When the (001) face of YP3O9 in P2_1/m (YO termination above O and P) is calculated with DFT (r2SCAN), the E − E_VBM of occupied surface states is 0.72 eV, the E_CBM − ESS (lowest unoccupied surface state) is 1.19 eV and the isotropic surface stress f (tensile positive) is -0.1 N/m.
When the (10-1) face of BiTeSe in C2/m (Te termination above Bi) is calculated with r2SCAN+rVV10, the E − E_VBM of occupied surface states is 0.10 eV and the isotropic surface stress f (tensile positive) is -0.1 N/m.
When the (001) surface of MgTeO4 in P2/c (ending in O over O and MgTe) is calculated with DFT (r2SCAN), the E − E_VBM of occupied surface states is 0.55 eV, the E_CBM − ESS (lowest unoccupied surface state) is 0.16 eV and the isotropic surface stress f (tensile positive) is 1.6 N/m.
We ran DFT (r2SCAN) on the (11-22) face of SrPdWO6 in P312 (O termination above 2 O) and found that its E − E_VBM of occupied surface states is 0.40 eV, its E_CBM − ESS (lowest unoccupied surface state) is 1.27 eV and its isotropic surface stress f (tensile positive) is 0.9 N/m.
When the (011) face of Sr2ZnF6 in Cmce (half a layer of Sr termination above 3 F, half a layer of Sr, ZnF4 (out of Zn2F6) and 2 Sr and, on the other side, ZnF2 (out of Zn2F6) termination above half a layer of Sr, 3 F, half a layer of Sr and Zn2F6) is calculated with DFT (r2SCAN), the E − E_VBM of occupied surface states is 0.36 eV, the E_CBM − ESS (lowest unoccupied surface state) is 0.87 eV and the directionally averaged mean tensile surface stress f is 0.3 N/m.